r2SCAN gives CaInGaO4 in Cmcm a hole effective mass along the a axis of 0.97 m_0, a c-axis hole mass m_h,c of 8.8 m_0 and a m*_h,b of 21 m_0.